compound & symmetry & method & result \\
\hline
cadmium titanate & R3c, rhombohedral & r²SCAN & cell volume (hexagonal axes) 339.2 Å³; number of formula units Z 6 \\
Ca-Ta-Nb-Ru compound Ca$_{2}$TaNb$_{3}$Ru$_{6}$ & I4mm, tetragonal & r²SCAN & unit cell volume 413.3 Å³; number of formula units Z 2 \\